Calculated properties

Crystal; Symmetry; System; Method; Remark; Result; experiment
CaYAgSe3; P21/m, monoclinic; -; HSE06; -; "calculated minimum direct band gap 1.59 eV; calculated SOC-corrected band gap 1.52 eV"; -
Y5Pd4Si6; Immm, orthorhombic; -; r2SCAN; -; "interband contribution to ε_2 at 0.5 eV 34; interband contribution to ε_2 at 0.75 eV 26; interband contribution to ε_2 at 1 eV 23; interband contribution to ε_2 at 1.25 eV 19; interband contribution to ε_2 at 1.5 eV 18; interband contribution to ε_2 at 2 eV 17"; -
anti-ThCr2Si2-type La2BiO2; -; under biaxial strain of -1.6% in the (001) plane; HSE06; -; calculated bandgap energy 0.0 eV; -
KTlIn2Br4; P2/m, monoclinic; -; r2SCAN+rVV10; -; "mean Bader atomic volume of potassium 21.8 Å3; mean Bader atomic volume of thallium 32.9 Å3; mean Bader atomic volume of indium 31.9 Å3; mean Bader atomic volume of bromine 41.3 Å3"; -
P63mc AlN(11-20)/Cmc21 Si2N2O(110); -; -; r2SCAN+rVV10; -; "work of separation W_sep 3.59 J/m2; minimum interfacial distance 1.73 Å; dipole potential step across the interface -0.432 eV"; -
Sr2Pt3GaAl4; P-4m2, tetragonal; -; r2SCAN; -; "CIE L* 87; CIELAB red-green coordinate a* -2; b* 7; CIELAB chroma C* 7"; -
EuF2; Fm-3m; -; BEEF-vdW; -; magnetic moment per atom 2.3 μB per atom; -
L10 NiPt; -; under +1.5% shear between [001] and [100]; PET-OMat-S (machine-learned potential); -; "strain energy 1.039 meV atom⁻¹; shear stress 1.670 GPa"; -
Cu2HgGeSe2S2; C2, monoclinic; -; HSE06; -; calculated bandgap energy 0.8 eV; -
monolayer PdSe2 on HfN(100); -; -; r2SCAN+rVV10; the sheet didn't stay whole; "ideal work of separation (unrelaxed) 3.939 J/m2; equilibrium interlayer distance d_eq 2.624 Å; contact work function 2.247 eV; vacuum level shift on adding the 2D layer 2.856 eV"; -
glassy O-Ta (28.6 at.% Ta, balance O); -; Cu_{i} defect, averaged over sites; HSE06; "this method missed its lab check; a learned potential made the glass; only 1 of 6 sites gave a value"; "vertical charge transition level above the VBM, charge 0 to +1 3.21 eV; vertical defect level below E_c, charge state 0 to +1 1.67 eV"; -
Ca2CdWO6; R3, rhombohedral; -; r2SCAN; -; static dielectric constant 17; -
chalcopyrite zinc tin phosphide; -; -; r2SCAN; without LO-TO splitting; top zone-centre optical mode 356 cm^-1; -
Pt3AuIn7Sn; R3m, rhombohedral; -; r2SCAN+rVV10; -; "calculated density 10.74 g/cm^3; ΔE vs. competing phases 4 meV atom⁻¹; cohesion energy 4.19 eV atom⁻¹; density of states at the Fermi energy 0.32 per eV per atom"; -
ZrNbMo14; Cmmm, orthorhombic; -; r2SCAN; -; "real part of the dielectric function at 633 nm -1.8; ε″(633 nm) 30"; -
Y5Si2Bi2; Cmce, orthorhombic; -; r2SCAN+rVV10; -; "calculated density 6.37 g/cm^3; ΔE vs. competing phases -9 meV atom⁻¹; cohesion energy 5.02 eV atom⁻¹; density of states at the Fermi energy 0.59 per eV per atom"; -
NaTi2(PO4)3; R-3c; holes; r2SCAN+SOC; -; "maximum S²σ/τ at 300 K 6.8 ×10¹⁰ W/(m K² s); maximum S²σ/τ at 600 K 13 ×10¹⁰ W/(m K² s); maximum S²σ/τ at 900 K 15 ×10¹⁰ W/(m K² s)"; -
ordered MgIn0.5Ga4.5; P4/mmm, tetragonal; -; r2SCAN; -; density of electronic states at ε_F 0.34 per eV per atom; -
I4/mcm CuAl2(110)/P63/mmc LaSeF(0001); -; -; r2SCAN+rVV10; this method failed a lab check: work of separation; work of separation W_sep 0.83 J/m2; -
SrPdF4; I4/mcm, tetragonal; -; r2SCAN+rVV10; -; "rigidity modulus 24 GPa; modulus of elasticity in tension 65 GPa"; -
Nb/ZnS(110); -; -; r2SCAN; -; γ_int 0.14 J/m2; -
sodium tetrasulfide (NaS2); I-42d, tetragonal; -; r2SCAN; -; "electron–LO-phonon coupling constant α_e 3.96; electron polaron binding energy 83 meV; e⁻ polaron eff. mass 3.9 m0; hole Fröhlich coupling constant 6.43; mean longitudinal optical phonon energy 20 meV"; -
NiPdPt4; P4/mmm, tetragonal; -; r2SCAN; -; "resistivity–mean free path product along the worst axis 7.35 ×10⁻¹⁶ Ω m²; transport spin polarization 6 %"; -
Sc2HfVO; P4/mmm; -; r2SCAN; not the ground state; "calculated density 6.563 g/cm^3; mean nearest-neighbour (NN) spacing 2.360 Å; avg. NN distance at the V site (12 neighbors) 3.109 Å"; -
Bi1.5V0.5Te3; R-3m, rhombohedral; randomly mixed alloy; r2SCAN+rVV10; -; average volume per atom 33 Å³ per atom; -
Mn2Al5; P63/mmc, hexagonal; V_{Mn}^{0} defect, Mn-rich chemical potentials; r2SCAN; -; E_f 0.3 eV; -
ordered ZnSe0.5S0.5; R3m, rhombohedral; V_{Se} defect; HSE06; -; "(2+/0) CTL above the VBM 1.26 eV; (2+/0) CTL below the CBM 1.36 eV; (0/2-) CTL above the VBM 2.56 eV; (0/2-) CTL below the CBM 0.06 eV"; -
alpha-silicon nitride; P31c, trigonal; (11-20) plane strained biaxially by +4.5%, remaining dimensions unchanged; r2SCAN; -; "min. optical phonon freq. at Γ (imag. as negative) 213.2 cm^-1; relative permittivity ε_r (electronic contribution, averaged over directions) 4.161; isotropically averaged refractive index n(λ → ∞) 2.040"; "unstrained Si3N4 (phase not stated): electronic permittivity = 4; unstrained Si3N4 (α, P31c): refractive index = 2.1 (single crystal)"
Ti15TeO32; Cm; -; r2SCAN; -; magnetic moment per atom 0.0 μB per atom; -
LaAu2Sn2; I4/mmm, tetragonal; -; r2SCAN; -; "nearest-neighbour Au–Au distance 2.66 Å; closest Au–Sn contact distance 2.83 Å; closest La–Au contact distance 3.43 Å"; -
Pd4Cu2Ga; P1, triclinic; -; r2SCAN; -; "electron occupation of the 4d subshell per palladium atom 9.4; normalized first moment of the occupied Pd 4d projected density of states about E_F -2.85 eV; electron occupation of the 3d subshell per copper atom 9.8; normalized first moment of the occupied Cu 3d projected density of states about E_F -2.33 eV; electron occupation of the 4s subshell per gallium atom 1.2; normalized first moment of the occupied Ga 4s projected density of states about E_F -6.99 eV"; -
B2 MgAg; Pm-3m; -; r2SCAN0; -; bulk modulus B_0 68 GPa; bulk modulus = 66 GPa